{"formula": "amorphous Fe0.64Hf0.19B0.17", "xc": "DFT (r2SCAN)", "remark": "a learned potential made the glass; this method failed its lab check", "κ_L(300 K) [W m⁻¹ K⁻¹]": 0.57}